{"compound": "rhombohedral Rb3K3SnI8", "space_group": "R-3m", "method": "r2SCAN+rVV10", "electrons per atom (filled shells, Sn 5p)": 1.6, "electrons per atom (filled shells, I 5p)": 5.6, "band centre from the valence band top (filled shells, I 5p) [eV]": -1.43}
{"compound": "KNd(SO4)2", "space_group": "P-1", "method": "DFT (r2SCAN)", "electrons per atom (filled shells, K 3p)": 6.0, "band centre from the valence band top (filled shells, K 3p) [eV]": -10.37, "electrons per atom (filled shells, Nd 5d)": 1.1, "band centre from the valence band top (filled shells, Nd 5d) [eV]": -3.79, "electrons per atom (filled shells, S 3p)": 1.2, "band centre from the valence band top (filled shells, S 3p) [eV]": -5.98}
{"compound": "CeOsSi3", "space_group": "I4mm", "method": "DFT (r2SCAN)", "electrons per atom (filled shells, Ce 5d)": 2.4, "band centre from the Fermi level (filled shells, Ce 5d) [eV]": -3.19, "electrons per atom (filled shells, Ce 4f)": 1.1, "band centre from the Fermi level (filled shells, Ce 4f) [eV]": -0.58, "electrons per atom (filled shells, Os 5d)": 7.3, "band centre from the Fermi level (filled shells, Os 5d) [eV]": -3.01}
{"compound": "monoclinic NaSrCrF6", "space_group": "P21/c", "method": "r2SCAN+U", "electrons per atom (filled shells, Cr 3d)": 3.9, "band centre from the valence band top (filled shells, Cr 3d) [eV]": -2.05, "electrons per atom (filled shells, F 2p)": 5.7, "band centre from the valence band top (filled shells, F 2p) [eV]": -3.56}
{"compound": "VCr2Fe", "space_group": "F-43m", "method": "DFT (r2SCAN)", "electrons per atom (filled shells, V 3d)": 4.0, "band centre from the Fermi level (filled shells, V 3d) [eV]": -2.02, "electrons per atom (filled shells, Cr 3d)": 5.1, "band centre from the Fermi level (filled shells, Cr 3d) [eV]": -2.48, "electrons per atom (filled shells, Fe 3d)": 6.6, "band centre from the Fermi level (filled shells, Fe 3d) [eV]": -3.54}
{"compound": "trigonal Rb3Zn2MnF9", "space_group": "P-3m1", "method": "r2SCAN+U", "electrons per atom (filled shells, F 2p)": 5.8, "band centre from the valence band top (filled shells, F 2p) [eV]": -3.88}
{"compound": "monoclinic C7H9NO", "space_group": "P21/c", "method": "r2SCAN+rVV10", "electrons per atom (filled shells, N 2p)": 4.1, "band centre from the valence band top (filled shells, N 2p) [eV]": -6.14}
{"compound": "FePd6", "space_group": "C2/m", "method": "DFT (r2SCAN)", "electrons per atom (filled shells, Fe 3d)": 6.3, "band centre from the Fermi level (filled shells, Fe 3d) [eV]": -4.03, "electrons per atom (filled shells, Pd 4d)": 9.3, "band centre from the Fermi level (filled shells, Pd 4d) [eV]": -2.72}
{"compound": "tetragonal KBaTaO4", "space_group": "I4mm", "method": "DFT (r2SCAN)", "electrons per atom (filled shells, K 3p)": 6.0, "band centre from the valence band top (filled shells, K 3p) [eV]": -11.77, "electrons per atom (filled shells, Ba 5p)": 5.9, "band centre from the valence band top (filled shells, Ba 5p) [eV]": -10.63, "electrons per atom (filled shells, Ta 5d)": 2.4, "band centre from the valence band top (filled shells, Ta 5d) [eV]": -3.45}
{"compound": "monoclinic La8CuAg2", "space_group": "C2/m", "method": "DFT (r2SCAN)", "electrons per atom (filled shells, La 5d)": 2.3, "band centre from the Fermi level (filled shells, La 5d) [eV]": -1.18, "electrons per atom (filled shells, La 4f)": 0.1, "band centre from the Fermi level (filled shells, La 4f) [eV]": -0.91, "electrons per atom (filled shells, Cu 3d)": 9.7, "band centre from the Fermi level (filled shells, Cu 3d) [eV]": -3.09}
{"compound": "monoclinic Sn4TeSe3", "space_group": "Pm", "method": "r2SCAN+rVV10", "electrons per atom (filled shells, Sn 5s)": 1.9, "band centre from the Fermi level (filled shells, Sn 5s) [eV]": -6.49, "electrons per atom (filled shells, Sn 5p)": 1.8, "electrons per atom (filled shells, Te 5s)": 1.8, "band centre from the Fermi level (filled shells, Te 5s) [eV]": -11.88, "electrons per atom (filled shells, Te 5p)": 4.3}
{"compound": "monoclinic Na2UO2Cl4", "space_group": "C2/m", "method": "r2SCAN+rVV10", "electrons per atom (filled shells, U 6d)": 1.8, "band centre from the valence band top (filled shells, U 6d) [eV]": -2.64, "electrons per atom (filled shells, U 5f)": 2.7, "band centre from the valence band top (filled shells, U 5f) [eV]": -1.63, "electrons per atom (filled shells, O 2p)": 4.4, "band centre from the valence band top (filled shells, O 2p) [eV]": -2.56}
{"compound": "monoclinic Ba3PoO6", "space_group": "P21/c", "method": "DFT (r2SCAN)", "electrons per atom (filled shells, Ba 5p)": 5.9, "band centre from the valence band top (filled shells, Ba 5p) [eV]": -10.53, "electrons per atom (filled shells, Po 6p)": 1.3, "band centre from the valence band top (filled shells, Po 6p) [eV]": -3.88, "electrons per atom (filled shells, O 2p)": 5.2, "band centre from the valence band top (filled shells, O 2p) [eV]": -1.34}
{"compound": "Ce2NbReN6", "space_group": "P21/c", "method": "DFT (r2SCAN)", "electrons per atom (filled shells, Ce 5d)": 1.5, "band centre from the Fermi level (filled shells, Ce 5d) [eV]": -4.24, "electrons per atom (filled shells, Ce 4f)": 1.0, "band centre from the Fermi level (filled shells, Ce 4f) [eV]": -1.79, "electrons per atom (filled shells, Nb 4d)": 2.9, "band centre from the Fermi level (filled shells, Nb 4d) [eV]": -4.43}
{"compound": "triclinic C32H28MnO10", "space_group": "P-1", "method": "r2SCAN+rVV10", "electrons per atom (filled shells, O 2p)": 4.5, "band centre from the valence band top (filled shells, O 2p) [eV]": -5.55}
{"compound": "Mo12P7", "space_group": "P-6", "method": "DFT (r2SCAN)", "electrons per atom (filled shells, Mo 4d)": 5.4, "band centre from the Fermi level (filled shells, Mo 4d) [eV]": -3.17, "electrons per atom (filled shells, P 3p)": 3.4, "band centre from the Fermi level (filled shells, P 3p) [eV]": -5.41}